DFT results

SrPb₂PuO₆ (strontium lead plutonium oxide) (C2/m)
functional: r2SCAN
magnetization M: 0.20 μB per atom